AgCu2SbSe4 [I-42m, No. 121] | DFT (r2SCAN) | volume 24.2 Å3/atom
(NH4)2C8O4F4 [C2/m, No. 12] | r²SCAN+rVV10 | EFG V_zz (O) -12.5 ×10²¹ V/m² | EFG asymmetry (O) 0.56 | modulus of the oxygen nuclear quadrupole coupling e²Qq/h 7.76 MHz | highest ν_NQR(O) 2.21 MHz | EFG V_zz (N) -0.27 ×10²¹ V/m² | EFG asymmetry (N) 0.64
NaCl-type CsI | r²SCAN+rVV10 | avg. on-site spring constant k of Cs 24 N/m | avg. on-site spring constant k of I 22 N/m
CoMn3O8 [R-3m, No. 166] | r²SCAN+U shifted to the HSE06 gap | long-wavelength refractive index 2.56 | high-frequency dielectric constant ε_∞ 6.58 | refractive index n (λ = 589 nm) 2.79 | long-wavelength refractive-index anisotropy 0.073 | Δn(589 nm) 0.148 | optical absorption edge at 1 μm⁻¹ (direct transitions only) 2.70 eV
CaBrCl [P3m1] | r²SCAN+rVV10 | energy above the convex hull 19 meV/atom | E_coh per atom 4.20 eV/atom | crystallographic density D_x 2.89 g/cc
weberite-type Ho3TaO7 | DFT (r2SCAN) (remark: signs depend on the cell's orientation) | nonlinear optical coefficient d14 -0.19 pm/V
Mg2RuCu [P4/mmm, No. 123], +3% isotropic strain within the (110) plane | HISS | volume 15.4 Å3/atom
B-Ta2O5, O-site H, 8f lattice site located at 0.11, 0.45, 0.97 | hybrid DFT (HSE06) (remark: further charges may be stable) | ZPL for capture of a valence-band hole (initial charge state 0) 4.33 eV | Franck–Condon relaxation energy on hole trapping by the 0 charge state 0.75 eV | mean phonon energy ħω for hole capture at q = 0 95 meV | lower bound on the Huang–Rhys factor S for hole capture in charge state 0 7.9 | classical hole capture barrier (q = 0) 4.27 eV | vertical emission energy for radiative hole capture by the 0 state 3.58 eV
TaNbMo8 [Cmmm], -1% biaxial strain in the (001) plane | DFT (r2SCAN) | minimum optical phonon frequency ω_min at the Γ point (imaginary modes negative) 110.2 cm⁻¹
BaSrLuBiO6 [Pc], gap: HSE06, wavelength: 302, thickness: 500 | DFT (r2SCAN) | calculated Kane energy at the minimum direct band gap 1.74 eV
BaNiAl9 [P63/mmc, No. 194] | DFT (r2SCAN) | interband contribution to ε_2 at 3 eV 18 | interband contribution to ε_2 at 5 eV 4.6
LiCuZrTe3(001) surface [C2/m, No. 12] | DFT (r2SCAN) | specific surface energy 0.15 J/m²
ZnO, vacancy-assisted diffusion of substitutional Ti on Zn sites, net charge 0 | hybrid DFT (HSE06) | migration barrier within the (0 0 1) plane 1.58 eV | max. E_TS over solute jumps 1.58 eV
Ca3La2UP6 [C2/m] | r²SCAN+rVV10 | energy above the convex hull 51 meV/atom | E_coh per atom 4.98 eV/atom | crystallographic density D_x 4.54 g/cc | spin-orbit-corrected formation energy per atom -1.461 eV/atom
SrCdWMoO8 [I-4, No. 82] | DFT (PBEsol) | volume 13.3 Å3/atom
LiVIrAl [F-43m] | DFT (PBEsol) | v_L (polycrystal) 5.902 km s⁻¹ | transverse sound velocity v_t of the polycrystalline aggregate 3.340 km s⁻¹ | Debye temperature from elastic constants 470.4 K
KSrGeCl5 [C2/c, No. 15] | r²SCAN+rVV10 | electron DOS effective mass 3.1 m0 | conduction band effective density of states N_c at 300 K 1.4e+20 cm⁻³ | energy of the next conduction band above the lowest one 0.03 eV | hole effective mass 2.7 m0 | valence band DOS mass 9.8 m0 | N_v at 300 K 7.7e+20 cm⁻³
LiAtO3 [P63, No. 173] | DFT (r2SCAN) | EFG V_zz (O) 12.5 ×10²¹ V/m² | EFG asymmetry (O) 0.35 | modulus of the oxygen nuclear quadrupole coupling e²Qq/h 7.72 MHz | highest ν_NQR(O) 2.26 MHz
BaFeP [P4/nmm, No. 129] | r²SCAN+rVV10 | enthalpy of formation -0.74 eV/atom
Ti2O(AsO4)2·H2O [C2, No. 5] | r²SCAN shifted to the HSE06 gap | long-wavelength refractive index 1.92 | high-frequency dielectric constant ε_∞ 3.67 | refractive index n (λ = 589 nm) 1.96 | long-wavelength refractive-index anisotropy 0.039 | Δn(589 nm) 0.046 | V_d 27
Pd2AuBi [Fm-3m] | hybrid DFT (HSE06) | calculated SOC-corrected band gap 0.00 eV
Ba6PI3Br2 [C2/m, No. 12] | r²SCAN+rVV10 | DOS at the Fermi level 0.50 per eV per atom
GaPSe4 [I-4, No. 82] | r²SCAN+rVV10 (remark: without LO-TO splitting) | highest Γ-point phonon frequency 425 cm⁻¹
RhCu6Au2 [P6/mmm, No. 191] | DFT (r2SCAN) | minimum Cu–Cu interatomic distance 2.37 Å | minimum Au–Au interatomic distance 2.64 Å | minimum Rh–Rh interatomic distance 2.64 Å